With r²SCAN+rVV10, we obtain for wurtzite-derived BeCN₂ a computed band gap of 5.97 eV.
With HSE06, we obtain for C₁₃H₁₆O₅ (space group C2) a computed band gap of 5.21 eV.
With HSE06, we obtain for niobium(IV) telluride (space group Fmm2) a computed band gap of 0.00 eV. Measurements on NbTe2 (phase not stated) find a band gap of 0 eV (metallic, no gap).
Calculations on Au₂Pd (space group I4/mmm) with HSE06 yield a computed band gap of 0.00 eV.